Q: What does r²SCAN+rVV10 give for FeIn2Te4 (space group I-42m)?
A: The electron effective mass is 0.41 m₀.